Computed values

crystal, symmetry, case, functional, remark, result
Bi₃SbIn₄O₁₂, #6, -, DFT-HSE06, -, alloy formation enthalpy from the Pnma parent compounds BiInO₃ and SbInO₃ 2.991 meV atom⁻¹
Re(NH₃)₂O(OH)₂·2H₂O, #14, -, r²SCAN+rVV10, -, ρ_calc 3.51 g/cc; formation energy with respect to competing phases 34 meV atom⁻¹; cohesion energy 3.85 eV/atom
Fe2ZnGa, P4/mmm, -, DFT-r2SCAN, -, minimum Fe–Fe interatomic distance 2.59 angstrom; minimum Zn–Ga interatomic distance 2.59 angstrom
Ba₆Ge₂Br₃Cl, #12, -, r²SCAN+rVV10, -, average volume per atom 38.1 A^3/atom
HgZn2Be3Te6, Pmc21, (130) surface, DFT-r2SCAN, -, surface energy 0.26 J m-2
CuSe₃I, #166, -, r²SCAN+rVV10, -, energy above hull (E_hull) 0.0 meV atom⁻¹; cohesion energy 2.85 eV/atom; ρ_calc 5.26 g/cc; formation energy per atom including spin-orbit coupling -0.109 eV/atom
HfZrO₄, #7, "complex formed by Al at the Hf position and Al at the Hf position, ordered mixed crystal", DFT-HSE06, the host may rearrange around Al_Hf–Al_Hf(0), pair binding energy (energy cost of separating the pair) for (Al_{Hf}-Al_{Hf})⁰ formed from Al_{Hf}⁰ + Al_{Hf}⁰ 1.45 eV
In₃P₂, #164, -, DFT-r2SCAN, without LO-TO splitting, top zone-centre optical mode 220 cm-1
Na3(CO3)2, Pnnm, -, DFT-r2SCAN, -, charge-current spin polarization Pj -100 %
W₅Mo₇, #12, -, DFT-r2SCAN, -, bulk modulus B0 292 GPa
GeSi₄C₄Sn, #82, -, DFT-r2SCAN, doubtful, harmonic average of the effective mass of holes over crystal directions 0.687 mₑ
Pt₂NiAl₃, #122, -, SevenNet-l3i5 (machine-learned potential), -, max. Γ phonon freq. (computed cell) 306.8 cm-1; energy per atom referenced to the P4̄m2 atomic arrangement -20.18 meV atom⁻¹
BiPdSbO₆, #163, -, r²SCAN shifted to the HSE06 gap, -, theoretical absorption edge offset above Eg 0.27 eV; photon energy hν at the 10 per micron onset of direct absorption 2.67 eV; 589 nm absorption coefficient due to k-conserving transitions 0.00 per μm; photovoltaic efficiency limit of a 0.5 μm film from direct optical transitions 11.3 %
RhCu₄Al₅, #83, "(1 1 0)-oriented surface, film thickness 18.6 Å", DFT-r2SCAN, -, average nearest-neighbor distance ⟨dNN⟩ 2.524 angstrom; geometric slab thickness excluding atomic radii 17.50 angstrom; smallest interatomic separation 2.449 angstrom
Mg₂ScNbN₄, #10, -, DFT-HSE06, -, theoretical smallest valence-to-conduction band separation at the same k-point 1.09 eV; theoretical Eg (with SOC) 1.09 eV
InS, #58, -1% isotropic strain within the (100) plane, DFT-r2SCAN, -, frequency of the lowest Γ-point optical mode (negative values denote imaginary frequencies) 39.69 cm-1; one-third of the trace of the high-frequency dielectric tensor 7.687; zero-frequency electronic refractive index (directional average) 2.773
Sn2AsTe, R-3m, (10-14) surface, r²SCAN+rVV10, -, surface energy 0.43 J m-2
leiteite ZnAs₂O₄, -, As antisite on the Zn site, DFT-HSE06, -, ε(0/1+) − Ev 3.12 eV; Ec − ε(0/1+) 1.72 eV; ε(1-/0) − Ev 3.48 eV; Ec − ε(1-/0) 1.36 eV
CdZn₂Se₃, #9, -, r²SCAN+rVV10 and r²SCAN, signs depend on the cell's orientation, e11 -0.10 C/m²; e12 0.11 C/m²; e13 0.00 C/m²; e15 -0.07 C/m²; e24 -0.07 C/m²; e26 0.11 C/m²
RbAu2As, Cmcm, -, DFT-r2SCAN, -, average volume per atom 31.0 A^3/atom
TiTaSi, Fddd, -, DFT-r2SCAN, -, ωp 3.20 eV; rms electron group velocity at EF 3.03 ×10⁵ m/s; interconnect figure of merit ρλ 15.6 ×10⁻¹⁶ Ω m²; lowest Drude plasma frequency 2.05 eV; largest principal plasma frequency 3.95 eV; ρλ product along the best axis 11.2 ×10⁻¹⁶ Ω m²
orthorhombic PdGe(101)/cubic PbS(111) junction, -, -, r²SCAN+rVV10, this method failed a lab check: work of separation, work of separation 0.621 J m-2
Ca₂La₃Rh₂, #12, -, DFT-r2SCAN, -, G 16.2 GPa; Young modulus 41.7 GPa; Poisson ratio 0.29; ρ_calc 5.47 g/cc; bulk modulus (K) 31.3 GPa; universal anisotropy 0.39
Nb₂VB₆, #191, -, DFT-r2SCAN, -, net magnetization 0.00 μB/atom
LuFe₆Sn₆, #191, -, r²SCAN+DMFT at 600 K with a fixed double counting, -, "proportion of states on the magnetic ions at the poorer edge of the DMFT band gap, defined as 0 if the gap is absent or set by a broad band 0.00 %"
CaNbO₂N, #26, -, DFT-r2SCAN, -, highest polar LO phonon frequency 984 cm-1
ScHfRuGa, #99, -, DFT-r2SCAN, -, Sc 3d electron count per atom (filled states) 1.8; mean energy of the filled scandium 3d states measured from the Fermi level -2.38 eV; Hf 5d electron count per atom (filled states) 3.0; mean energy of the filled hafnium 5d states measured from the Fermi level -2.80 eV; Ru 4d electron count per atom (filled states) 7.4; mean energy of the filled ruthenium 4d states measured from the Fermi level -2.77 eV
TlAuI₂, #12, [001] axis strained uniaxially by -0.5%, DFT-HSE06, -, theoretical electronic band gap 2.35 eV
Y₅ScSe₆, #12, -, DFT-r2SCAN, -, Y 4d electron count per atom (filled states) 2.2; Sc 3d electron count per atom (filled states) 1.9; mean energy of the filled scandium 3d states measured from the Fermi level -2.98 eV; Se 4p electron count per atom (filled states) 4.6; mean energy of the filled selenium 4p states measured from the Fermi level -5.31 eV
LiSr₄B₃N₆, #229, -, DFT-r2SCAN, -, elastic constant C11 138 GPa; elastic constant C12 50.3 GPa; elastic constant C44 42.2 GPa
MgVP₂O₇, #14, -, r²SCAN+U shifted to the HSE06 gap, -, photon energy hν at the 1 per micron onset of direct absorption 4.69 eV; theoretical absorption edge offset above Eg 0.58 eV; photon energy hν at the 10 per micron onset of direct absorption 8.04 eV; 589 nm absorption coefficient due to k-conserving transitions 0.00 per μm; photovoltaic efficiency limit of a 0.5 μm film from direct optical transitions 0.0 %
BaSiN₂, #64, -, DFT-r2SCAN, -, bulk modulus B0 103 GPa